Simulation summary

Compound	Space group	Functional	Result
ferric phosphate	P-1, No. 2	r2SCAN+U	electron mass (at 3° from c) 26 m_e; electron mass (at 19° from b) 34 m_e
C13H9IN2O6	P-1, No. 2	r2SCAN+rVV10 shifted to the HSE06 gap	onset of direct absorption at 1 per μm 3.74 eV; calculated onset above band gap 0.66 eV; onset of direct absorption at 10 per μm 3.93 eV; direct absorption at 589 nm 0.00 per μm; efficiency of an ideal solar cell 0.5 μm thick by direct absorption 1.4 %
Al2Pt4ScY	P-6m2, No. 187	r2SCAN	resistivity times mean free path along worst axis 21.1 ×10⁻¹⁶ Ω m²
KRhPaS3	Cmcm	r2SCAN	volume 23 Å³/atom